PtSb₂ (space group P-3m1) | DFT-PBE (remark: doubtful) | volume of the unit cell (Z = 1): 73.45 Å³